* InSbSe3(0001) surface (P321): r²SCAN+rVV10 surface ionization energy 5.94 eV
* orthorhombic BaSi2 (Pnma), (001) surface, ending in Ba over 2 Si, from the bulk band edges: r²SCAN surface ionization energy 3.07 eV
* double perovskite Sr2CaTeO6(1 0 -1) surface, terminated by O over O and O, from the bulk band edges: HSE surface ionization energy 7.32 eV
* Sn3GeO5(1 0 1) surface (P21): r²SCAN surface ionization energy 5.18 eV